r2SCAN+U+rVV10 gives lead vanadium chloride (PbV2Cl6) (P-31m) a hole effective mass in the ab plane of 6.2 m₀ and a c-axis hole effective mass of 2.3 m₀. r2SCAN+rVV10 gives sodium silver bromide (NaAg5Br6) (C2/m) a m_h at 5° to [001] of 0.83 m₀, a hole effective mass at 5 degrees from the direction perpendicular to the bc plane of 1.0 m₀ and an effective mass of holes in the b direction of 1.5 m₀.